DFT results

LDA run on BaPdZn2Si in I4mm, +1.5% shear strain between [110] and [001] finished: density of electronic states g(E) within roughly 0.2 eV on either side of the Fermi level = 0.465 states/eV per atom
PBEsol run on La2ScAg3 in P4/mmm, on the lattice of Ca2ScAg3 finished: density of electronic states g(E) within roughly 0.2 eV on either side of the Fermi level = 1.030 states/eV per atom, direction-averaged Drude plasma frequency = 4.726 eV, Drude ħω_p (ab-plane component) = 5.243 eV, c-axis Drude plasma frequency = 3.469 eV, bulk resistivity × MFP, directional mean = 10.26 10⁻¹⁶ Ω m², basal-plane resistivity scaling figure of merit (ρ0λ) = 8.729 10⁻¹⁶ Ω m²
PBEsol run on Zr4Ir2Co in R-3m, No. 166 finished: density of electronic states g(E) within roughly 0.2 eV on either side of the Fermi level = 0.718 states/eV per atom, degree of spin polarisation around EF = 20.51 %, maximum site-projected spin moment = 0.906 μB
HSE06 run on Co3Pd, (0001) film, about 8 Å thick, with Ni for the outermost Pd finished: density of electronic states g(E) within roughly 0.2 eV on either side of the Fermi level = 0.259 states/eV per atom, degree of spin polarisation around EF = -26.29 %, maximum site-projected spin moment = 2.209 μB
HSE06 run on NiSnSb2 in P3m1, No. 156 finished: density of electronic states g(E) within roughly 0.2 eV on either side of the Fermi level = 0.372 states/eV per atom, average Fermi velocity = 8.045 10⁵ m/s
r2SCAN run on V7W2Mo2(100) surface in C2/m, No. 12, 10.8 Å film finished: density of electronic states g(E) within roughly 0.2 eV on either side of the Fermi level = 1.067 states/eV per atom
r2SCAN run on VRuO4 in Cmmm (remark: doubtful: the cells may be in different spin or electronic states, so their differences needn't come from the stated change) finished: density of electronic states g(E) within roughly 0.2 eV on either side of the Fermi level = 0.562 states/eV per atom
LDA run on CsSrP in R-3m, No. 166 finished: density of electronic states g(E) within roughly 0.2 eV on either side of the Fermi level = 0.497 states/eV per atom
HSE06 run on ScPtGe in Pnma, (001) surface, 11.1 Å film (remark: doubtful) finished: density of electronic states g(E) within roughly 0.2 eV on either side of the Fermi level = 0.376 states/eV per atom
GAM run on CaMgPd2Si2 in P-3m1, No. 164 finished: density of electronic states g(E) within roughly 0.2 eV on either side of the Fermi level = 0.416 states/eV per atom
N12 run on RuPt4NiSi4 in Amm2, No. 38, +0.5% uniaxial strain along [100] finished: density of electronic states g(E) within roughly 0.2 eV on either side of the Fermi level = 0.479 states/eV per atom
optB86b-vdW run on Pt7Al in Fm-3m, No. 225, on the lattice of Ir7Al (remark: doubtful) finished: density of electronic states g(E) within roughly 0.2 eV on either side of the Fermi level = 1.014 states/eV per atom
MS-PBEl run on VRu3 in Pm-3m, No. 221 finished: density of electronic states g(E) within roughly 0.2 eV on either side of the Fermi level = 1.126 states/eV per atom, average Fermi velocity = 4.512 10⁵ m/s
r2SCAN run on AgAuSn2 in P4/mmm, No. 123, on the lattice of AgInSn2 finished: density of electronic states g(E) within roughly 0.2 eV on either side of the Fermi level = 0.430 states/eV per atom
vdW-DF-cx run on AuLiCu2 in P4/mmm, No. 123 finished: density of electronic states g(E) within roughly 0.2 eV on either side of the Fermi level = 0.292 states/eV per atom, average Fermi velocity = 8.116 10⁵ m/s
r2SCAN run on Nb3MoC4 in I4/mmm, No. 139, on the lattice of Zr3MoC4 finished: density of electronic states g(E) within roughly 0.2 eV on either side of the Fermi level = 0.490 states/eV per atom, VRH shear modulus G = 147.0 GPa, E_VRH = 353.3 GPa, C11 = 391.0 GPa, C12 = 108.8 GPa, C13 = 95.50 GPa
HSE06 run on ErZrCo2 in Amm2, No. 38 finished: density of electronic states g(E) within roughly 0.2 eV on either side of the Fermi level = 0.561 states/eV per atom, degree of spin polarisation around EF = 8.39 %, maximum site-projected spin moment = 2.840 μB
optB88-vdW run on LaNiGeN(100) surface in P4/nmm, No. 129, 3.8 Å film finished: density of electronic states g(E) within roughly 0.2 eV on either side of the Fermi level = 0.270 states/eV per atom
WC run on AgNi5 in Pmmm, No. 47 finished: density of electronic states g(E) within roughly 0.2 eV on either side of the Fermi level = 1.609 states/eV per atom, degree of spin polarisation around EF = -78.10 %, maximum site-projected spin moment = 0.634 μB
rev-vdW-DF2 run on Y3AsS2(100) surface in Immm, No. 71, 3.9 Å film finished: density of electronic states g(E) within roughly 0.2 eV on either side of the Fermi level = 0.903 states/eV per atom
HSE06 run on Sc3GeN in Pm-3m, at 12 GPa finished: density of electronic states g(E) within roughly 0.2 eV on either side of the Fermi level = 0.421 states/eV per atom
HSE12s run on CaSc2Rh3 in P4/mmm, No. 123, on the lattice of CaSc2Pt3 finished: density of electronic states g(E) within roughly 0.2 eV on either side of the Fermi level = 0.339 states/eV per atom
HSE06 run on Ca2AlSi in Amm2, No. 38, on the lattice of Ca2GaSi finished: density of electronic states g(E) within roughly 0.2 eV on either side of the Fermi level = 0.231 states/eV per atom, average Fermi velocity = 5.547 10⁵ m/s
optB88-vdW run on Au5Ag4Sb in P3m1, No. 156 finished: density of electronic states g(E) within roughly 0.2 eV on either side of the Fermi level = 0.268 states/eV per atom
LDA run on GaZn2Ge in R3m, No. 160 finished: density of electronic states g(E) within roughly 0.2 eV on either side of the Fermi level = 0.352 states/eV per atom, average Fermi velocity = 11.52 10⁵ m/s
WC run on SrAu2Zn in R-3m, on the lattice of SrRh2Zn finished: density of electronic states g(E) within roughly 0.2 eV on either side of the Fermi level = 0.390 states/eV per atom, average Fermi velocity = 7.924 10⁵ m/s
PBEsol run on Nb3In in Pm-3n, -1% biaxial strain in the (110) plane finished: density of electronic states g(E) within roughly 0.2 eV on either side of the Fermi level = 1.440 states/eV per atom, strain-induced change in total energy = -0.968 meV/atom, average in-plane stress (σxx + σyy)/2 (tensile > 0) = -0.518 GPa
HSE06 run on IrRh2Al3 in Cmmm, No. 65 finished: density of electronic states g(E) within roughly 0.2 eV on either side of the Fermi level = 0.171 states/eV per atom
LDA run on Zr4GeCdC2 in P-6m2, No. 187 finished: density of electronic states g(E) within roughly 0.2 eV on either side of the Fermi level = 0.530 states/eV per atom
r2SCAN run on CaPt3Cu2 in P6/mmm, on the lattice of BaPt3Cu2 (remark: doubtful) finished: density of electronic states g(E) within roughly 0.2 eV on either side of the Fermi level = 0.576 states/eV per atom
SCAN+rVV10 run on Pb2GeSi7 in R3m, No. 160, on the lattice of Sn2GeSi7 finished: density of electronic states g(E) within roughly 0.2 eV on either side of the Fermi level = 0.093 states/eV per atom
OFR2 run on BaSrIrMg in R3m, No. 160 finished: density of electronic states g(E) within roughly 0.2 eV on either side of the Fermi level = 0.771 states/eV per atom